First-principles data

Within DD-r2SCANH with spin-orbit coupling, Zn5(CN2)4(OH)F [Imm2] is found to have a DD-r²SCANH E_g(min. direct) − E_g(fundamental) of 0.00 eV.
Within DD-r2SCANH with spin-orbit coupling, LiAg2SbSeS3 [P21/c] is found to have a DD-r²SCANH E_g(min. direct) − E_g(fundamental) of 0.04 eV.
ilmenite CdTiO3 was studied in DD-r2SCANH with spin-orbit coupling, where its DD-r²SCANH E_g(min. direct) − E_g(fundamental) equals 0.10 eV.
Within DD-r2SCANH with spin-orbit coupling, Na2Se2O7 [P-1] is found to have a DD-r²SCANH E_g(min. direct) − E_g(fundamental) of 0.10 eV.
K2MgSiTe4 [I-42m] was studied in DD-r2SCANH with spin-orbit coupling, where its DD-r²SCANH E_g(min. direct) − E_g(fundamental) equals 0.12 eV.